formula, space group, method, result
BaSrCuAsO, Pm, HSE, conventional cell volume 229.8 Å³; number of formula units Z 2
hcp Co, "P6₃/mmc, no. 194", LDA, conventional cell volume 20.03 Å³; number of atoms in the cell 2